DFT results

K2Te2O5 (P21/c), at 300 K by r²SCAN → third-order anharmonic force in classically sampled thermal configurations as a percent of the harmonic force 18, four-phonon share of heat-carrying phonon scattering in per cent 10, percentage contribution of tunneling to thermal conductivity 30
La2CoAlO6 (R-3), at T = 600 K by r2SCAN+U → third-order anharmonic force in classically sampled thermal configurations as a percent of the harmonic force 19, four-phonon share of heat-carrying phonon scattering in per cent 20, percentage contribution of tunneling to thermal conductivity 28
LaTeCl (P4/nmm), at T = 600 K by r2SCAN+rVV10 → third-order anharmonic force in classically sampled thermal configurations as a percent of the harmonic force 23, four-phonon share of heat-carrying phonon scattering in per cent 14, percentage contribution of tunneling to thermal conductivity 7
Cu2V2O7 (P-1), at T = 600 K by r²SCAN → third-order anharmonic force in classically sampled thermal configurations as a percent of the harmonic force 22, four-phonon share of heat-carrying phonon scattering in per cent 26, percentage contribution of tunneling to thermal conductivity 44
beta-Y2NCl3, at T = 300 K by r²SCAN → third-order anharmonic force in classically sampled thermal configurations as a percent of the harmonic force 16, four-phonon share of heat-carrying phonon scattering in per cent 6, percentage contribution of tunneling to thermal conductivity 4
Ag2MgMnO4 (P2/m), at T = 600 K by r2SCAN+U → third-order anharmonic force in classically sampled thermal configurations as a percent of the harmonic force 23, four-phonon share of heat-carrying phonon scattering in per cent 21, percentage contribution of tunneling to thermal conductivity 4
GdScO3 (Pnma), at T = 300 K by r²SCAN → third-order anharmonic force in classically sampled thermal configurations as a percent of the harmonic force 14, four-phonon share of heat-carrying phonon scattering in per cent 14, percentage contribution of tunneling to thermal conductivity 11
BaCo2Si2O7 (C2/c), at T = 300 K by r2SCAN+U → third-order anharmonic force in classically sampled thermal configurations as a percent of the harmonic force 15, four-phonon share of heat-carrying phonon scattering in per cent 16, percentage contribution of tunneling to thermal conductivity 26